{"compound": "LiPt2CdGa2", "space_group": "P-3m1", "method": "r2SCAN", "mean Li Bader volume [Å³]": 3.3, "mean Pt Bader volume [Å³]": 23.6, "mean Cd Bader volume [Å³]": 16.5, "mean Ga Bader volume [Å³]": 13.7}
{"compound": "Sr6RhAg", "space_group": "P-31c", "method": "r2SCAN", "mean Sr Bader volume [Å³]": 36.4, "mean Rh Bader volume [Å³]": 69.2, "mean Ag Bader volume [Å³]": 66.8}
{"compound": "Sr2Mg4AgAu3", "space_group": "P-4m2", "method": "r2SCAN", "mean Sr Bader volume [Å³]": 21.1, "mean Mg Bader volume [Å³]": 7.9, "mean Ag Bader volume [Å³]": 32.5, "mean Au Bader volume [Å³]": 44.7}
{"compound": "Li3BaMnN3", "space_group": "R-3", "method": "r2SCAN", "mean Li Bader volume [Å³]": 3.2, "mean Ba Bader volume [Å³]": 23.3, "mean Mn Bader volume [Å³]": 11.7, "mean N Bader volume [Å³]": 18.8}
{"compound": "La12GeSi5", "space_group": "Immm", "method": "r2SCAN", "mean La Bader volume [Å³]": 28.9, "mean Ge Bader volume [Å³]": 40.8, "mean Si Bader volume [Å³]": 29.7}
{"compound": "NaTlF4", "space_group": "P3121", "method": "r2SCAN", "mean Na Bader volume [Å³]": 8.2, "mean Tl Bader volume [Å³]": 14.3, "mean F Bader volume [Å³]": 14.2}
{"compound": "Li3AuGa2", "space_group": "I41/amd", "method": "r2SCAN", "mean Li Bader volume [Å³]": 3.5, "mean Au Bader volume [Å³]": 31.7, "mean Ga Bader volume [Å³]": 22.9}
{"compound": "La4N2S3", "space_group": "C2/m", "method": "r2SCAN+rVV10", "mean La Bader volume [Å³]": 22.0, "mean N Bader volume [Å³]": 18.5, "mean S Bader volume [Å³]": 33.1}
{"compound": "CrMnAs", "space_group": "F-43m", "method": "r2SCAN", "mean Cr Bader volume [Å³]": 13.3, "mean Mn Bader volume [Å³]": 12.7, "mean As Bader volume [Å³]": 23.3}
{"compound": "Na5Sr3", "space_group": "P4/mmm", "method": "r2SCAN", "mean Na Bader volume [Å³]": 32.6, "mean Sr Bader volume [Å³]": 64.5}
{"compound": "PrMg2Cu9", "space_group": "P63/mmc", "method": "r2SCAN", "mean Pr Bader volume [Å³]": 19.2, "mean Mg Bader volume [Å³]": 6.4, "mean Cu Bader volume [Å³]": 15.9}
{"compound": "Sc5Ni4Pt", "space_group": "P4/mmm", "method": "r2SCAN", "mean Sc Bader volume [Å³]": 10.7, "mean Ni Bader volume [Å³]": 20.5, "mean Pt Bader volume [Å³]": 24.8}
{"compound": "Sr2CaAg3Sn4", "space_group": "P-4m2", "method": "r2SCAN", "mean Sr Bader volume [Å³]": 21.3, "mean Ca Bader volume [Å³]": 14.8, "mean Ag Bader volume [Å³]": 27.0, "mean Sn Bader volume [Å³]": 33.8}
{"compound": "CeCuIn", "space_group": "P-62m", "method": "r2SCAN", "mean Ce Bader volume [Å³]": 22.8, "mean Cu Bader volume [Å³]": 20.1, "mean In Bader volume [Å³]": 25.0}
{"compound": "RbThTe2Br", "space_group": "P21/m", "method": "r2SCAN+rVV10", "mean Rb Bader volume [Å³]": 29.4, "mean Th Bader volume [Å³]": 23.7, "mean Te Bader volume [Å³]": 50.9, "mean Br Bader volume [Å³]": 45.3}
{"compound": "fcc Ca", "method": "r2SCAN", "mean Ca Bader volume [Å³]": 42.7}
{"compound": "spinel ZnCr2S4", "space_group": "Fd-3m", "method": "r2SCAN", "mean Zn Bader volume [Å³]": 13.4, "mean Cr Bader volume [Å³]": 9.6, "mean S Bader volume [Å³]": 23.1}
{"compound": "Ca2ScPd4Sn3", "space_group": "P-4m2", "method": "r2SCAN", "mean Ca Bader volume [Å³]": 15.2, "mean Sc Bader volume [Å³]": 12.7, "mean Pd Bader volume [Å³]": 25.8, "mean Sn Bader volume [Å³]": 25.3}
{"compound": "Ti2Ta3Nb2", "space_group": "C2/m", "method": "r2SCAN", "mean Ti Bader volume [Å³]": 11.8, "mean Ta Bader volume [Å³]": 21.1, "mean Nb Bader volume [Å³]": 18.6}
{"compound": "Cs2OsO2Br4", "space_group": "I4/mmm", "method": "r2SCAN+rVV10", "mean Cs Bader volume [Å³]": 38.0, "mean Os Bader volume [Å³]": 13.0, "mean O Bader volume [Å³]": 20.1, "mean Br Bader volume [Å³]": 36.8}
{"compound": "Y2Zn5Al3", "space_group": "P-4m2", "method": "r2SCAN", "mean Y Bader volume [Å³]": 16.9, "mean Zn Bader volume [Å³]": 19.3, "mean Al Bader volume [Å³]": 17.6}
{"compound": "AcPtH2", "space_group": "R-3m", "method": "r2SCAN", "mean Ac Bader volume [Å³]": 25.0, "mean Pt Bader volume [Å³]": 31.0, "mean H Bader volume [Å³]": 6.5}
{"compound": "VMnPtGa", "space_group": "F-43m", "method": "r2SCAN", "mean V Bader volume [Å³]": 11.3, "mean Mn Bader volume [Å³]": 11.5, "mean Pt Bader volume [Å³]": 21.6, "mean Ga Bader volume [Å³]": 13.1}
{"compound": "PdAu2Zn4", "space_group": "Cmmm", "method": "r2SCAN", "mean Pd Bader volume [Å³]": 18.3, "mean Au Bader volume [Å³]": 20.9, "mean Zn Bader volume [Å³]": 13.4}
{"compound": "TiZnSn", "space_group": "Amm2", "method": "r2SCAN", "mean Ti Bader volume [Å³]": 12.5, "mean Zn Bader volume [Å³]": 16.5, "mean Sn Bader volume [Å³]": 24.1}
{"compound": "Ca3Ag2Au", "space_group": "P4/mmm", "method": "r2SCAN", "mean Ca Bader volume [Å³]": 14.7, "mean Ag Bader volume [Å³]": 34.2, "mean Au Bader volume [Å³]": 34.6}
{"compound": "Ba2Pd6SnSi", "space_group": "C2/m", "method": "r2SCAN", "mean Ba Bader volume [Å³]": 26.8, "mean Pd Bader volume [Å³]": 22.5, "mean Sn Bader volume [Å³]": 23.5, "mean Si Bader volume [Å³]": 13.5}
{"compound": "Rb4CaCd3Br12", "space_group": "Im-3m", "method": "r2SCAN+rVV10", "mean Rb Bader volume [Å³]": 32.0, "mean Ca Bader volume [Å³]": 12.9, "mean Cd Bader volume [Å³]": 16.3, "mean Br Bader volume [Å³]": 39.7}
{"compound": "K2TlIrBr6", "space_group": "R-3", "method": "r2SCAN+rVV10", "mean K Bader volume [Å³]": 23.7, "mean Tl Bader volume [Å³]": 31.2, "mean Ir Bader volume [Å³]": 16.5, "mean Br Bader volume [Å³]": 37.5}
{"compound": "C10H20CaN2O8S2", "space_group": "P-1", "method": "r2SCAN+rVV10", "mean Ca Bader volume [Å³]": 12.1, "mean C Bader volume [Å³]": 7.9, "mean O Bader volume [Å³]": 17.4, "mean N Bader volume [Å³]": 14.1, "mean H Bader volume [Å³]": 5.9, "mean S Bader volume [Å³]": 5.0}
{"compound": "Ba6Ag16N", "space_group": "Im-3m", "method": "r2SCAN", "mean Ba Bader volume [Å³]": 26.5, "mean Ag Bader volume [Å³]": 23.1, "mean N Bader volume [Å³]": 20.0}
{"compound": "Ga2SnO4", "space_group": "Ama2", "method": "r2SCAN", "mean Ga Bader volume [Å³]": 9.1, "mean Sn Bader volume [Å³]": 24.0, "mean O Bader volume [Å³]": 15.6}